First-principles data

## HfInS2 (No. 166)
PBEsol results
volumetric mass density: 6.71 g cm⁻³
D(EF): 0.45 per eV per atom

## Ni2YbBaP2 (No. 164)
r2SCAN results
volumetric mass density: 7.06 g cm⁻³
cohesive energy: 4.37 eV per atom
D(EF): 0.967 per eV per atom

## InZnLi (No. 51)
r2SCAN results
volumetric mass density: 5.78 g cm⁻³
signed distance to the hull of all other phases (positive above): 58 meV per atom
cohesive energy: 2.03 eV per atom
D(EF): 0.26 per eV per atom

## CuErSb2 (No. 129)
r2SCAN results
volumetric mass density: 8.81 g cm⁻³
signed distance to the hull of all other phases (positive above): 14 meV per atom
D(EF): 0.30 per eV per atom

## ZrLa3Sb2As3 (No. 193)
r2SCAN results
volumetric mass density: 6.78 g cm⁻³
signed distance to the hull of all other phases (positive above): 41 meV per atom
cohesive energy: 4.88 eV per atom
D(EF): 0.31 per eV per atom

## arsenopyrite-type RuSbTe
r2SCAN results
volumetric mass density: 8.69 g cm⁻³
cohesive energy: 4.06 eV per atom
observed: density = 8.87 g/cm³ (arsenopyrite type, 298 K, X-ray density)

## ZrOs2 (Fd-3m)
r2SCAN results
volumetric mass density: 15.57 g cm⁻³
signed distance to the hull of all other phases (positive above): 58 meV per atom
cohesive energy: 7.68 eV per atom
D(EF): 0.91 per eV per atom

## GaAuO2 (No. 194)
r2SCAN results
volumetric mass density: 10.31 g cm⁻³
signed distance to the hull of all other phases (positive above): 3 meV per atom
cohesive energy: 4.32 eV per atom

## V4CNH2 (No. 13)
r2SCAN results
volumetric mass density: 5.92 g cm⁻³
signed distance to the hull of all other phases (positive above): 16 meV per atom
cohesive energy: 5.14 eV per atom
D(EF): 0.41 per eV per atom

## niobium pentachloride (No. 2)
r2SCAN results
volumetric mass density: 2.63 g cm⁻³
signed distance to the hull of all other phases (positive above): -204 meV per atom
cohesive energy: 3.67 eV per atom
observed: NbCl5 (monoclinic, C2/m): density = 2.78 g/cm³ (298 K)

## AgTaF9 (P1)
r2SCAN+rVV10 results
volumetric mass density: 5.19 g cm⁻³
signed distance to the hull of all other phases (positive above): 72 meV per atom
cohesive energy: 4.04 eV per atom

## NiSe2 (Pnnm)
r2SCAN+rVV10 results
volumetric mass density: 6.71 g cm⁻³
cohesive energy: 3.75 eV per atom
D(EF): 0.456 per eV per atom
observed: NiSe2 (pyrite, Pa-3): density = 6.72 g/cm³ (powder, 298 K, pycnometry)